Calculated properties

GGA-PBEsol run on Hf2Mg3Ni6Zr (Immm, No. 71) finished: density of states N(E) averaged over approximately E_F ± 0.4 eV = 0.703 states/eV per atom, shear modulus (VRH average) = 57.84 GPa, polycrystalline Young's modulus (Hill) = 152.0 GPa, frequency of the highest optical mode at Γ in the computed cell = 309.0 cm-1, excess enthalpy over a mechanical mixture of Fm-3m MgZrNi2 and Fm-3m MgHfNi2 = 0.372 meV/atom, Hill-averaged Poisson ratio = 0.314
r2SCAN+SOC run on BaO12Sr3Zr4 (Pm, No. 6) finished: spin-orbit-induced spin splitting in the valence band = 0.00 meV, conduction-band spin splitting = 0.00 meV
r2SCAN+rVV10 run on PtO2(O2) (C2/m) finished: C46 = -3.5 GPa
r²SCAN run on Nb2Rh2B3 (Pc) finished: D_calc = 8.86 g/cm3, formation energy ΔE_cp relative to the most competing phases = 36 meV/atom, E_coh = 6.70 eV per atom, electronic DOS g(E_F) = 0.40 per eV per atom
MACE-MPA-0 (machine-learned potential) run on AlInO3 (P21/m, No. 11) finished: shear modulus (VRH average) = 61.21 GPa, polycrystalline Young's modulus (Hill) = 158.5 GPa, Hill-averaged Poisson ratio = 0.294, longitudinal wave velocity of the polycrystalline aggregate = 6.563 km/s, speed of sound (shear waves, polycrystal) = 3.543 km/s, elastic-constant Debye temperature T_D = 501.7 K
r2SCAN+rVV10 run on AsBi4La8Te3 (R-3m, No. 166) finished: occupied Bi 6p band center relative to the Fermi level = -2.23 eV, per-atom electron population of the occupied As(4s) states = 1.5, occupied As 4s band center relative to the Fermi level = -10.51 eV, per-atom electron population of the occupied As(4p) states = 3.9, occupied As 4p band center relative to the Fermi level = -2.60 eV, per-atom electron population of the occupied Te(5s) states = 1.6
SevenNet-0 (machine-learned potential) run on BNi4Y (P6/mmm, No. 191), at 5 GPa finished: volume = 12.1 Å³/atom
GGA-PBEsol run on Al3Co (P-3m1, No. 164), neutral missing Co atom (v_Co), 36-atom cell, Al-rich finished: defect formation energy = 0.58 eV
r²SCAN run on orthorhombic CuLa2O4 finished: magnetic moment = 0.00 μ_B/atom
r²SCAN run on SrIrGe3 (I4mm) finished: average phonon frequency of the Sr atoms = 118 cm-1, average phonon frequency of the Ir atoms = 126 cm-1, average phonon frequency of the Ge atoms = 153 cm-1
r2SCAN+rVV10 run on C4H14Cl2N2Pd (P21/c, No. 14) finished: size of the Cl NMR quadrupolar coupling C_Q = 32.0 MHz, highest zero-field quadrupole resonance frequency of the Cl nuclei = 16.1 MHz
r²SCAN run on AgCrS2 (R3m, No. 160), neutral missing S atom (v_S), site 3a at 0 0 0.42, S-rich finished: unrelaxed formation energy E_f = 3.22 eV, ΔM_tot = 0.0 Bohr magnetons
r²SCAN run on ScCu2Al2 (I4/mmm) finished: volume = 15.9 Å³/atom
r2SCAN with HSE06 band edges run on AlN (Fm-3m, No. 225), Ni on the Al site (Ni_Al) finished: unpaired electron number in the q = +1 state = 0.00, unpaired electron number in the q = 0 state = 1, unpaired electron number in the q = -1 state = 2, unpaired electron number in the q = -2 state = 1, unpaired electron number in the q = -3 state = 0.00
r²SCAN run on Mo5Ta2Ti5 (C2/m, No. 12) finished: Im ε_inter at ħω = 0.5 eV = 120, Im ε_inter at ħω = 0.75 eV = 69, Im ε_inter at ħω = 1 eV = 46, Im ε_inter at ħω = 1.25 eV = 36, Im ε_inter at ħω = 1.5 eV = 31, Im ε_inter at ħω = 2 eV = 26
SOGGA run on θ-NTa (P-6m2, No. 187), Ni on the Ta site (Ni_Ta), 1 in 18 finished: density of states N(E) averaged over approximately E_F ± 0.4 eV = 0.157 states/eV per atom
HSE run on Br8MnPb3 (C222, No. 21) finished: maximum absolute local magnetic moment on Mn (atomic-sphere integration) = 4.57 Bohr magnetons
HSE run on Cl6TlY (R-3, No. 148) finished: theoretical minimum direct band gap = 3.36 eV, theoretical SOC-corrected band gap = 3.25 eV, theoretical minimum direct band gap with spin-orbit coupling = 3.37 eV
r2SCAN+rVV10 run on tetragonal HgCdTe2(100) [zincblende (110)] on a tetragonal InGaSb2(100) [zincblende (110)] substrate, fit 3 finished: work of separation per unit interface area = 0.93 J/m2, closest atomic contact across the interface = 2.77 Å, interfacial dipole = 0.03 eV
r2SCAN+rVV10 run on Si-N-H glass (36 at.% N and 5 at.% H, balance Si, 2.569 g/cc) (remark: a learned potential made the glass) finished: harmonic heat capacity at 100 K = 0.222 kJ/(kg K), harmonic heat capacity at 150 K = 0.387 kJ/(kg K), harmonic heat capacity at 200 K = 0.527 kJ/(kg K), harmonic heat capacity at 250 K = 0.641 kJ/(kg K), harmonic heat capacity at 300 K = 0.731 kJ/(kg K), harmonic heat capacity at 400 K = 0.858 kJ/(kg K)
r2SCAN+D3(BJ) run on Pt2S2Se6SnZr (Pm, No. 6), 2 + 2 superlattice finished: volume = 22.9 Å³/atom
r²SCAN run on Ge2Rh3 (Cmcm, No. 63) finished: color coordinate L* = 77, a* value = -1, CIELAB b* = 3, chroma (C*_ab) = 3
r2SCAN+SOC run on BaMgO6SrTe (F-43m, No. 216) finished: depth of the split-off band below the valence-band maximum = 0.018 eV, spin-orbit-induced spin splitting in the valence band = 0.00 meV, conduction-band spin splitting = 0.00 meV
r2SCAN with HSE06 band edges run on Na2O5Te2 (C2/c, No. 15), Te antisite on the Na site (Te_Na), site 8f at 0.17 0.01 0.71 (remark: further charges may be stable) finished: (+3/+1) charge transition level above the VBM = 1.48 eV, (+3/+1) charge transition level below the CBM = 2.61 eV, (+1/-1) charge transition level above the VBM = 2.29 eV, (+1/-1) charge transition level below the CBM = 1.80 eV
r²SCAN run on B19 IrW finished: unscreened free-carrier plasma energy ħω_p = 6.69 eV, lowest unscreened intraband plasma energy over electric-field directions = 6.26 eV, solar absorptance α_s (opaque) = 42 %, VLT (10 nm film) = 19 %, hyperbolic bandwidth = 0.00 eV, absorptive part ε_2 of the interband dielectric function averaged from 800 to 2500 nm = 19
HSE run on Au4Mn (I4/m, No. 87) finished: lowest zone-center optical phonon frequency (negative if imaginary) = 63.43 cm-1
HSE06+BSE run on GeO8Pb5 (P-1, No. 2) finished: binding energy of the first direct exciton = 0.419 eV, index of refraction n at a wavelength of 589 nm accounting for electron-hole attraction = 2.739
r²SCAN run on Pd6Ag5Sb (Immm) finished: mean Pd Bader volume = 16.7 Å^3, mean Ag Bader volume = 16.0 Å^3, mean Sb Bader volume = 16.4 Å^3
r²SCAN run on Si0.54B0.27Zn0.14Ca0.05O1.675 glass (remark: a learned potential made the glass) finished: ε_s = 4.852
WC run on BaPdZn3 (Pm-3m, No. 221), at 2 GPa finished: volume = 22.2 Å³/atom
r2SCAN with HSE06 band edges run on In2O5Ra2 (Ima2, No. 46), F on the O site (F_O), site 8c at 0.01 0.75 0.25, in the growth that favours it most finished: defect formation energy at mid-gap = -0.42 eV
GGA-PBEsol run on Cd5Hg2Se7 (P1, No. 1), neutral missing Hg atom (v_Hg) (site 1 of 2), 28-atom cell, from the pure elements finished: defect formation energy = 2.37 eV